First-principles data

At the r²SCAN level, a (110)-cut slab of GaMnNi₃ (≈8-Å-thick layer, indices in the ordered crystal's lattice basis) shows a net spin moment of 0.98 μB/atom.
According to r2SCAN+rVV10, Cs₃SbSe₃ [P2₁3] has a net spin moment of 0.00 μB/atom.